Calculated properties

| Compound | Space group | Functional | Computed absorption threshold measured from the band-gap energy [eV] | E_onset (direct absorption, α = 10/μm) [eV] | Linear absorption coefficient (direct transitions, 589 nm) [per μm] | Ideal solar conversion efficiency of a 0.5 micron thick PV cell without phonon-assisted absorption [%] |
|---|---|---|---|---|---|---|
| AuS | C2/m | r2SCAN+rVV10 shifted to the HSE06 gap | 1.33 | 2.20 | 5.6 | 4.5 |
| Mn7Si3O14 | No. 4 | r2SCAN+U shifted to the HSE06 gap | 0.08 | 2.96 | 0.00 | 15.6 |